Simulation summary

Within PBEsol, LiBa₄Ta₃O₁₂ (Im3̄m, cubic) is found to have a bulk modulus K of 138 GPa. Ti₃Cr₂C₂N₃ (I4mm, tetragonal) was studied in PET-OMat-S (machine-learned potential), where its bulk modulus K equals 221 GPa.